When Bi₃Se₄Br in C2/m (T/K = 600) is calculated with r²SCAN+rVV10, the median phonon MFP for thermal transport is 7.2 nm, the median phonon group velocity (heat-carrying modes) is 1.3 km s⁻¹ and the median τ of heat-carrying phonons is 5.7 ps.
When Cs₂HgMnCl₆ in Fm3̄m is calculated with r²SCAN+U+rVV10, the largest on-site spin moment (sphere-integrated) is 4.44 Bohr magnetons.
When La₃Fe₂RuCo₆ in C2/m is calculated with AM05, the electronic density of states near the Fermi level (within about 0.4 eV) is 1.169 states/eV per atom, the spin polarization near E_F is -33.69 % and the max. atomic spin moment m_s is 2.201 Bohr magnetons.
We ran r²SCAN+rVV10 on amorphous silicon zirconium magnesium oxynitride (Zr/(Si+Zr+Mg) = 0.22, Mg/(Si+Zr+Mg) = 0.21, N/(N+O) = 0.05) (remark: a learned potential made the glass; this method failed its lab check; its conductivities tend to be low) and found that its 600 K thermal conductivity by the Allen-Feldman (AF) method is 1.05 W/m-K.
We ran PBEsol on the (110) surface plane of IrNiCu₄ in P4/mmm (thickness t = 9.2 Å) and found that its theoretical electronic band gap is 0.00 eV.
When BaRh₂In₉ in P6/mmm is calculated with r2SCAN, the L* is 84, the a* value is -2, the color parameter b* is 4 and the CIELAB chroma C* is 4.
We ran r²SCAN shifted to the HSE06 gap on Sr₂MgMoN₄ in Pmmn and found that its theoretical energy difference ΔE (absorption onset minus band gap) is 0.11 eV, its photon energy hν at the 10 per micron onset of direct absorption is 4.04 eV, its α_direct at λ = 589 nm is 0.00 per μm and its ideal solar cell efficiency η (thickness L = 0.5 μm, direct absorption) is 7.5 %.
When YPtSn₃ in I4mm is calculated with r2SCAN, the formation energy per atom is -0.44 eV/atom.
We ran r2SCAN on PtAu7Zn4 in P-1 and found that its V/N is 17.1 A^3/atom.
When Ag at the Zn position next to an interstitial H atom in zinc-blende ZnS in F4̄3m is calculated with HSE06, the (+1/0) thermodynamic transition level above the valence band edge is 0.07 eV, the (+1/0) thermodynamic transition level below the conduction band edge is 3.30 eV, the (0/−2) thermodynamic transition level above the valence band edge is 3.01 eV and the (0/−2) thermodynamic transition level below the conduction band edge is 0.36 eV.
We ran r2SCAN on Fe₄Co₅ in I4/mmm and found that its density ρ is 8.42 g/cm³, its decomposition energy (negative if stable) is -2 meV per atom, its cohesive energy (E_coh) is 4.90 eV/atom and its total DOS at the Fermi energy is 0.33 per eV per atom.
We ran r2SCAN on CdZn2S3 in Cc (at 2 GPa) and found that its lowest zone-center optical phonon frequency (negative if imaginary) is 52.50 cm-1, its average ε_∞ is 5.482 and its static refractive index n(0) averaged over directions is 2.341.
When K₂U₂MoO₁₀ in P2₁/c is calculated with r2SCAN, the effective hole mass along the crystallographic c axis is 2.7 m_e, the hole effective mass along the b axis is 32 m_e and the effective mass of holes normal to the (100) plane is 40 m_e.
When Zn substituting for Bi (site 3 of 4) in Bi4Ta2O11 in P-1 (1 in 8) is calculated with PBEsol, the M_tot per cell is 1 Bohr magnetons and the max. atomic spin moment m_s is 0.141 Bohr magnetons.
We ran r2SCAN on MnNiIr₂ in I4̄m2 and found that its electronic density of states at the Fermi level N(E_F) is 1.08 per eV per atom.
When MAB phase Mn₂AlB₂ is calculated with r2SCAN, the compression modulus is 138 GPa.
When PuO₂(SO₄) in P2₁/c is calculated with r²SCAN+U, the theoretical E_g^dir is 2.02 eV and the theoretical band gap with SOC is 1.99 eV.
When F on Te's site in InGeTe3 in P-31m (in the growth that favours it most) is calculated with r²SCAN+rVV10 with HSE06 band edges, the formation energy at the VBM for charge state +1 is 0.40 eV and the formation energy at the VBM for charge state -1 is 1.65 eV.
When Pt (110)/ML PtSe₂ is calculated with r²SCAN+rVV10, the energy per unit area to separate the interface into unrelaxed slabs is 1.769 J m-2, the interfacial spacing is 2.167 Å, the contact work function is 5.388 eV and the vacuum level (VL) shift due to the added sheet is -0.294 eV.
When CaLa₂MgN in P4/mmm is calculated with r²SCAN+rVV10, the interband part of Im ε(ω) at a photon energy of 3 eV is 6.7 and the interband part of Im ε(ω) at a photon energy of 5 eV is 4.7.
We ran MACE-MPA-0 (machine-learned potential) on Cs2KTl3I6 in Cm and found that its formation energy per atom is -1.21 eV/atom.
When La₂Ag₃Al₅ in Ibam is calculated with r2SCAN, the bare intraband plasma frequency ħω_p is 3.76 eV, the smallest principal Drude plasma energy ħω_p is 3.42 eV, the lowest volume plasmon energy E_p is 12.56 eV, the α_s (opaque sample) is 42 %, the visible transmittance T_vis at a film thickness of 10 nm is 25 % and the hyperbolic bandwidth is 0.00 eV.
When CeCrOS₂ in C2/m is calculated with r2SCAN, the magnetic polarization J is 0.55 T and the degree of spin polarisation at the Fermi energy is 100 %.
We ran r2SCAN on Cu₃Ta₇O₁₉ in P6₃/m and found that its energy above the convex hull is 20 meV per atom, its cohesive energy (E_coh) is 6.86 eV/atom, its density ρ is 8.61 g/cm³ and its formation enthalpy with spin-orbit coupling is -2.666 eV/atom.